Crystal & Space group & Theory & Result \\
\hline
HfH$_{2}$S$_{2}$ & C2/m, monoclinic & DFT-LDA & volume of the conventional unit cell 171.0 Å³; number of atoms in the cell 10 \\
Ni$_{3}$Sn$_{4}$ & C2/m, monoclinic & PET-OMat-S (machine-learned potential) & volume of the conventional unit cell (Z = 2) 254.9 Å³ \\
HfPtVS$_{6}$ & P312, trigonal & rev-vdW-DF2 & volume of the conventional unit cell (9 atoms) 176.7 Å³ \\
Ca$_{4}$Cu$_{3}$TiO$_{9}$ & Ima2, orthorhombic & r2SCAN+U & volume of the conventional unit cell 839.8 Å³; number of formula units Z 4; volume per atom 12.35 Å³ \\
AlSCl & P3m1, trigonal & HSE06+D3 & volume of the conventional unit cell 71.93 Å³; number of atoms in the cell 3 \\
YbPdO$_{3}$ & Cmcm, orthorhombic & DFT (r2SCAN) & volume of the conventional unit cell (Z = 4) 225.8 Å³; volume per atom 11.29 Å³ \\
elpasolite Cs$_{2}$NaFeCl$_{6}$ & - & hybrid DFT (HSE06) & volume of the conventional unit cell (40 atoms) 1140 Å³ \\
rocksalt ScN & - & CHGNet 0.3.0 (machine-learned potential) & volume of the conventional unit cell (8 atoms) 92.52 Å³; volume per atom 11.56 Å³ \\
NaIn$_{2}$SbN$_{4}$ & Pmn2$_{1}$, orthorhombic & r2SCAN+rVV10 & volume of the conventional unit cell (Z = 2) 246.2 Å³ \\
Ba$_{2}$BiNbO$_{6}$ & Pmm2, orthorhombic & DFT (PBEsol) & volume of the conventional unit cell (10 atoms) 173.8 Å³ \\
Na$_{2}$ZnGeO$_{4}$ & Pc, monoclinic & DFT (r2SCAN) & volume of the conventional unit cell (Z = 2) 211.7 Å³ \\
Cl & P21/c & DFT-LDA & volume of the conventional unit cell 91.45 Å³; number of atoms in the cell 4 \\
Ca2Pd2Cd & Immm & DFT (r2SCAN) & volume of the conventional unit cell 226.4 Å³; number of formula units Z 2 \\
BaIn$_{2}$Pb$_{2}$ & C2/m, monoclinic & DFT (r2SCAN) & volume of the conventional unit cell (10 atoms) 335.7 Å³ \\
Pd$_{2}$AuCu$_{3}$ & P4/mmm, tetragonal & DFT-LDA & volume of the conventional unit cell (6 atoms) 77.66 Å³ \\
CaY$_{2}$O$_{4}$ & Cmcm, orthorhombic & SevenNet-0 (machine-learned potential) & volume of the conventional unit cell (28 atoms) 406.3 Å³; volume per atom 14.51 Å³ \\